| compound | space group | functional | result |
|---|---|---|---|
| monoclinic CuZn$_{2}$F$_{6}$ | P2$_{1}$/c | DFT-r2SCAN | hole effective mass at 4° from the normal to the ab plane 38 m₀ |
| trigonal ordered ZnS$_{0.8}$Te$_{0.2}$ | P3m1 | TM | directionally averaged hole effective mass (harmonic mean) 0.315 m₀ |